First-principles data

Q: What does DFT-r2SCAN give for rhombohedral Ni4LaAs2 (#166)?
A: The electron occupation of the 5d subshell per lanthanum atom is 2.3, the EF-referenced center of mass of the occupied La 5d partial DOS is -2.89 eV, the electron occupation of the 4f subshell per lanthanum atom is 0.2, the EF-referenced center of mass of the occupied La 4f partial DOS is -1.86 eV, the electron occupation of the 3d subshell per nickel atom is 8.9 and the EF-referenced center of mass of the occupied Ni 3d partial DOS is -1.94 eV.

Q: What does DFT-r2SCAN give for tetragonal UNa4O5 (#87) (+2.25% uniaxial strain along [001]) (remark: without LO-TO splitting)?
A: The ω_max(Γ) is 680 cm⁻¹.

Task: estimate the DFT-r2SCAN result for tetragonal AuNb2 (#139).
Answer: NN Au–Au separation 2.81 angstrom and NN Nb–Nb separation 2.81 angstrom

Q: What does DFT-r2SCAN give for the (101) face of tetragonal BeLiAs (#129) (outermost layer Li, subsurface Be, from the bulk band edges)?
A: The conduction band minimum below the vacuum level is 2.0 eV.

Task: estimate the r2SCAN shifted to the HSE06 gap result for Fr2AgF4 (Cmce).
Answer: static index of refraction (electronic only) 1.74, optical permittivity ε_opt 3.01, refractive index n (λ = 589 nm) 1.84, Δn(λ → ∞) 0.078, birefringence (λ = 589 nm) 0.185 and photon energy at which the direct absorption coefficient reaches 1 μm⁻¹ 3.00 eV

Task: estimate the PET-OMat-S (machine-learned potential) result for rhombohedral AgCa2LiBr6 (#146) (+1.5% uniaxial strain along [1-100]).
Answer: elastic strain energy 0.408 meV/atom and longitudinal stress in uniaxial tension (+) or compression (−) 0.303 GPa

Q: What does DFT-r2SCAN give for tetragonal In5Sc4La (#123)?
A: The electron occupation of the 5d subshell per lanthanum atom is 2.3, the EF-referenced center of mass of the occupied La 5d partial DOS is -1.76 eV, the electron occupation of the 4f subshell per lanthanum atom is 0.2, the EF-referenced center of mass of the occupied La 4f partial DOS is -0.98 eV, the electron occupation of the 3d subshell per scandium atom is 1.9 and the EF-referenced center of mass of the occupied Sc 3d partial DOS is -1.65 eV.

Task: estimate the DFT-r2SCAN result for tetragonal ZnSrAsH (#129).
Answer: average Bader charge of Sr 1.49 e, average Bader charge of Zn 0.51 e, average Bader charge of As -1.24 e and average Bader charge of H -0.75 e